First-principles data

1. Pt₂Al (Pnma): r²SCAN Drude plasma frequency 4.17 eV, Fermi velocity vF (rms) 5.14 ×10⁵ m/s, figure of merit ρ0λ 15.8 ×10⁻¹⁶ Ω m², lowest Drude plasma frequency 3.30 eV, plasma frequency along the direction where it is highest 4.89 eV, product of resistivity and electron mean free path along the most favourable axis 12.6 ×10⁻¹⁶ Ω m²